- TiPtCu₂ (space group P2₁/m, #11): r2SCAN reflectance (450 nm) 51 %, reflectance (550 nm) 55 %, reflectance (633 nm) 55 %, reflectance (650 nm) 55 %
- matlockite-type SmOCl: r2SCAN vibrational free energy (50 K) 45 meV/atom, vibrational free energy (100 K) 42 meV/atom, vibrational free energy (200 K) 27 meV/atom, vibrational free energy (298 K) 3 meV/atom, vibrational free energy (600 K) -111 meV/atom, vibrational free energy (1000 K) -320 meV/atom